DFT results

HSE06 predicts that a-Se85Si15 (remark: a learned potential made the glass) has a calculated energy gap excluding band tails of 2.471 eV.

HSE06 predicts that amorphous As25Se75 (remark: a learned potential made the glass) has a calculated energy gap excluding band tails of 2.112 eV.